DFT (r2SCAN) run on tetragonal CuNb2Sb3 (P-4m2) finished: unit-cell volume = 119.0 Å³, number of atoms in the cell = 6
r²SCAN+U run on triclinic Ba4CaLaFe6O16 (P1) finished: unit-cell volume = 386.1 Å³, number of atoms in the cell = 28
DFT (PBE) run on hexagonal HfNbCN (P-6m2) finished: unit-cell volume = 54.47 Å³, number of atoms in the cell = 4
DFT (PBE) run on MgZn3O4 (Pm-3m) finished: unit-cell volume = 80.31 Å³, number of formula units Z = 1
DFT (r2SCAN) run on rhombohedral CaLa2SiO6 (R-3) finished: unit-cell volume (hexagonal axes, 30 atoms) = 372.5 Å³, volume per atom = 12.42 Å³
DFT (r2SCAN) run on orthorhombic Ta4GeSi7 (Imm2) finished: unit-cell volume = 353.4 Å³, number of formula units Z = 2
r²SCAN+D3(BJ)-ATM run on monoclinic MgHg4SSeTe3 (Cm) finished: unit-cell volume = 619.8 Å³, number of formula units Z = 2
DFT (r2SCAN) run on NaScPb (F-43m) finished: unit-cell volume = 350.9 Å³, number of formula units Z = 4
DFT (PBEsol) run on rhombohedral Sc8AsP3Se4 (R-3m) finished: unit-cell volume (hexagonal axes, 48 atoms) = 918.1 Å³
r²SCAN+rVV10 run on rhombohedral In3Te2 (R-3m) finished: unit-cell volume (hexagonal axes, Z = 9) = 1383 Å³, volume per atom = 30.73 Å³
DFT-LDA run on trigonal MgBe2N2 (P-3m1) finished: unit-cell volume = 36.67 Å³, number of formula units Z = 1, volume per atom = 7.334 Å³
r²SCAN+rVV10 run on orthorhombic Rh3AgCu2Al2 (Pmmm) finished: unit-cell volume = 105.9 Å³, number of atoms in the cell = 8